ordered CuInSe0.25S1.75 (Imm2, no. 44); hybrid DFT (HSE06) (remark: doubtful: it includes the strain energy of another functional's geometry); alloy formation enthalpy from the P-4m2 parent compounds CuInS2 and CuInSe2: 4.016 meV/atom